Calculated properties

crystal; space group; case; functional; remark; result
Ta2O5 (tantalum(V) oxide); Pbam; hole carriers; r²SCAN + SOC; The holes are so heavy that they may hop rather than move in bands, which the calculation assumes; "(S²σ/τ)_max at T = 300 K 9.2 ×10¹⁰ W/(m K² s); (S²σ/τ)_max at T = 600 K 16 ×10¹⁰ W/(m K² s); (S²σ/τ)_max at T = 900 K 21 ×10¹⁰ W/(m K² s)"
Na2B2O4(OH)4·6H2O; P-1; hole carriers; HSE06 + SOC; The holes are so heavy that they may hop rather than move in bands, which the calculation assumes; "(S²σ/τ)_max at T = 300 K 3.8 ×10¹⁰ W/(m K² s); (S²σ/τ)_max at T = 600 K 2.5 ×10¹⁰ W/(m K² s); (S²σ/τ)_max at T = 900 K 2.0 ×10¹⁰ W/(m K² s)"
La3SbN2; Pmmn; holes; HSE06 + SOC; -; "(S²σ/τ)_max at T = 300 K 5.8 ×10¹⁰ W/(m K² s); (S²σ/τ)_max at T = 600 K 16 ×10¹⁰ W/(m K² s); (S²σ/τ)_max at T = 900 K 24 ×10¹⁰ W/(m K² s)"
MgCs2H4; I4/mmm; electron transport; HSE06 + SOC; -; "max. power factor/τ (Seebeck magnitude ≥ 100 μV/K, T = 300 K) 11 ×10¹⁰ W/(m K² s); max. power factor/τ (Seebeck magnitude ≥ 100 μV/K, T = 600 K) 47 ×10¹⁰ W/(m K² s)"
Mg2GeO4 (magnesium orthogermanate); Pnma; electron transport; r²SCAN + SOC; -; "(S²σ/τ)_max at T = 300 K 2.6 ×10¹⁰ W/(m K² s); (S²σ/τ)_max at T = 600 K 7.3 ×10¹⁰ W/(m K² s); (S²σ/τ)_max at T = 900 K 13 ×10¹⁰ W/(m K² s)"
Be2CaAs2; P-3m1; hole carriers; HSE06 + SOC; -; "max. power factor/τ (Seebeck magnitude ≥ 100 μV/K, T = 300 K) 2.5 ×10¹⁰ W/(m K² s); max. power factor/τ (Seebeck magnitude ≥ 100 μV/K, T = 600 K) 12 ×10¹⁰ W/(m K² s)"
WAl2O6; P-31m; electron transport; HSE06 + SOC; -; "(S²σ/τ)_max at T = 300 K 21 ×10¹⁰ W/(m K² s); (S²σ/τ)_max at T = 600 K 41 ×10¹⁰ W/(m K² s); (S²σ/τ)_max at T = 900 K 48 ×10¹⁰ W/(m K² s)"
weberite-type AlZnAg2F7; -; electron transport; r²SCAN + SOC; -; "(S²σ/τ)_max at T = 300 K 3.1 ×10¹⁰ W/(m K² s); (S²σ/τ)_max at T = 600 K 8.5 ×10¹⁰ W/(m K² s); (S²σ/τ)_max at T = 900 K 15 ×10¹⁰ W/(m K² s)"
AlInCu2Se3S; P1; hole carriers; r²SCAN + SOC; The undoped crystal's own electrons and holes change the coefficient by 10 μV/K or more up to 10¹⁹ per cm³ at 900 K, and the second set's often at heavier doping and lower temperature too. Those values hang on the gap, and on giving electrons and holes the same relaxation time. r2SCAN usually makes a gap too narrow. HSE06 gives these bands a gap of 1.55 eV; "(S²σ/τ)_max at T = 300 K 17 ×10¹⁰ W/(m K² s); (S²σ/τ)_max at T = 600 K 43 ×10¹⁰ W/(m K² s); (S²σ/τ)_max at T = 900 K 59 ×10¹⁰ W/(m K² s)"
Al3YSrO7; Cmm2; hole carriers; r²SCAN + SOC; The holes are so heavy that they may hop rather than move in bands, which the calculation assumes; "(S²σ/τ)_max at T = 300 K 6.8 ×10¹⁰ W/(m K² s); (S²σ/τ)_max at T = 600 K 11 ×10¹⁰ W/(m K² s); (S²σ/τ)_max at T = 900 K 14 ×10¹⁰ W/(m K² s)"
TaN; P-62m; electrons; HSE06 + SOC; -; "(S²σ/τ)_max at T = 300 K 0.032 ×10¹⁰ W/(m K² s); (S²σ/τ)_max at T = 600 K 0.15 ×10¹⁰ W/(m K² s); (S²σ/τ)_max at T = 900 K 0.50 ×10¹⁰ W/(m K² s)"
rock-salt YAs; Fm-3m; electrons; r²SCAN + SOC; The undoped crystal's own electrons and holes change the coefficient by 10 μV/K or more up to 10²⁰ per cm³ at 300 K, up to 10²⁰ at 600 K and up to 10²¹ at 900 K, and the second set's often at heavier doping and lower temperature too. Those values hang on the overlap, and on giving electrons and holes the same relaxation time. r2SCAN can close a real gap. HSE06 gives these bands no gap; "(S²σ/τ)_max at T = 300 K 2.4 ×10¹⁰ W/(m K² s); (S²σ/τ)_max at T = 600 K 9.5 ×10¹⁰ W/(m K² s); (S²σ/τ)_max at T = 900 K 20 ×10¹⁰ W/(m K² s)"